DFT results

Calculations on NiZr4N5 (No. 87) with PET-OMat-S (machine-learned potential) yield a lowest optical phonon frequency at Γ (imaginary shown as negative) of -144.1 cm^-1.
With LDA, we obtain for Sc2ZnIn (P4/mmm) a lowest optical phonon frequency at Γ (imaginary shown as negative) of 119.4 cm^-1.
Calculations on Ba2CN2F2 (No. 164) with r2SCAN yield a lowest optical phonon frequency at Γ (imaginary shown as negative) of 48.47 cm^-1.
Calculations on CsRbTe2 (No. 26) (+1% biaxial strain in the (001) plane) with PBEsol yield a lowest optical phonon frequency at Γ (imaginary shown as negative) of 21.49 cm^-1.
Calculations on CaScPt2Zn (No. 119) with SevenNet-0 (machine-learned potential) yield a lowest optical phonon frequency at Γ (imaginary shown as negative) of 66.82 cm^-1.
Calculations on In3NAs2 (P3m1) with r2SCAN yield a lowest optical phonon frequency at Γ (imaginary shown as negative) of 36.78 cm^-1.
Calculations on blue gold (AuIn2) (+1.6% uniaxial strain along [111], other dimensions held) with AM05 yield a lowest optical phonon frequency at Γ (imaginary shown as negative) of 113.3 cm^-1.
With LDA, we obtain for BaO4 (No. 10) (on the lattice of CaO4) a lowest optical phonon frequency at Γ (imaginary shown as negative) of -255.0 cm^-1.
With PBEsol, we obtain for MgZn2SeTe2 (P3m1) (+1.2% uniaxial strain along [0001]) a lowest optical phonon frequency at Γ (imaginary shown as negative) of 37.96 cm^-1, an orientation-averaged phonon thermal conductivity at room temperature of 6.088 W/m-K, a lattice thermal conductivity perpendicular to the c axis at room temperature of 6.327 W/m-K, a κ_L along the c axis at room temperature of 5.609 W/m-K and a Tr(κ_L)/3 at room temperature with zero isotopic mass variance of 6.288 W/m-K.
Calculations on HfNi4Pt (No. 216) with HSE06 yield a lowest optical phonon frequency at Γ (imaginary shown as negative) of 121.8 cm^-1.
With LDA, we obtain for black phosphorus (No. 64) (-2.25% uniaxial strain along [100]) a lowest optical phonon frequency at Γ (imaginary shown as negative) of 105.7 cm^-1.
With PET-OMAD-S (machine-learned potential), we obtain for marcasite-type ruthenium diantimonide a lowest optical phonon frequency at Γ (imaginary shown as negative) of 84.22 cm^-1.
Calculations on Cu3Zn2Sb (P-3m1) with HSE06 yield a lowest optical phonon frequency at Γ (imaginary shown as negative) of 52.30 cm^-1.
Calculations on Ba2Ca3Ge (No. 166) with PBEsol yield a lowest optical phonon frequency at Γ (imaginary shown as negative) of 30.72 cm^-1.
With PBEsol, we obtain for Ba2CuAuO4 (No. 123) (-3% biaxial strain in the (100) plane) a lowest optical phonon frequency at Γ (imaginary shown as negative) of 37.29 cm^-1.
With PBEsol, we obtain for Mg3BN3 (P4/mmm) (+1% uniaxial strain along [001]) a lowest optical phonon frequency at Γ (imaginary shown as negative) of 152.6 cm^-1.
Calculations on AlInSbBi (No. 25) with HSE06 yield a lowest optical phonon frequency at Γ (imaginary shown as negative) of 43.66 cm^-1.
Calculations on Ti2NbSi2 (No. 127) (+3% uniaxial strain along [110], other dimensions held) with r2SCAN yield a lowest optical phonon frequency at Γ (imaginary shown as negative) of 120.8 cm^-1.
With r2SCAN, we obtain for InAl3N3As (No. 160) (+1.5% biaxial strain in the (0001) plane) a lowest optical phonon frequency at Γ (imaginary shown as negative) of 82.71 cm^-1.
With HSE06+D3, we obtain for AlGaO2Cl2 (No. 25) a lowest optical phonon frequency at Γ (imaginary shown as negative) of 113.6 cm^-1.
With PET-OMAD-S (machine-learned potential), we obtain for Al6P5As (No. 21) a lowest optical phonon frequency at Γ (imaginary shown as negative) of 103.3 cm^-1, an orientation-averaged phonon thermal conductivity at room temperature of 38.49 W/m-K and a Tr(κ_L)/3 at room temperature with zero isotopic mass variance of 38.49 W/m-K.
Calculations on ZrV2CuN (No. 123) with PBEsol yield a lowest optical phonon frequency at Γ (imaginary shown as negative) of 92.98 cm^-1.
Calculations on Ba2GaSi (No. 38) with PBEsol yield a lowest optical phonon frequency at Γ (imaginary shown as negative) of 64.49 cm^-1, a dimensionless electron–phonon coupling λ_el-ph of 1.001 and a mean free path l_e of conduction electrons at room temperature of 1.825 nm.
With MACE-MPA-0 (machine-learned potential), we obtain for Ti3In (No. 139) a lowest optical phonon frequency at Γ (imaginary shown as negative) of 126.5 cm^-1.
With MACE-MPA-0 (machine-learned potential), we obtain for CuAgIn2Se2Te2 (No. 1) a lowest optical phonon frequency at Γ (imaginary shown as negative) of 39.91 cm^-1.
With PBEsol, we obtain for RbK2H2F (No. 139) a lowest optical phonon frequency at Γ (imaginary shown as negative) of 61.51 cm^-1, a one-third of the trace of the high-frequency dielectric tensor of 2.596, a static refractive index n(0) averaged over directions of 1.611 and an extraordinary minus ordinary refractive index of 0.003.
Calculations on Si3C (No. 44) (-1.5% biaxial strain in the (001) plane) with Tersoff (force field) yield a lowest optical phonon frequency at Γ (imaginary shown as negative) of 179.0 cm^-1.
Calculations on MnFe2Al4 (No. 166) with PET-OMat-S (machine-learned potential) (remark: not the ground state) yield a lowest optical phonon frequency at Γ (imaginary shown as negative) of 99.34 cm^-1.
With LDA, we obtain for Sc4As3S (No. 65) a lowest optical phonon frequency at Γ (imaginary shown as negative) of 117.3 cm^-1.
Calculations on Ba2LaRuO6 (No. 148) with r2SCAN (remark: not the ground state) yield a lowest optical phonon frequency at Γ (imaginary shown as negative) of 37.45 cm^-1.
With PET-OMat-S (machine-learned potential), we obtain for Ti2ZrNi (P4/mmm) a lowest optical phonon frequency at Γ (imaginary shown as negative) of 126.8 cm^-1.
With LDA, we obtain for CaSn2 (No. 63) a lowest optical phonon frequency at Γ (imaginary shown as negative) of 39.19 cm^-1.